Calculated properties

a fit to the RPA's screening (on r2SCAN's bands) predicts that Ag2MgSiS4 in Pc has an inverse screening length of 1.27 Å⁻¹.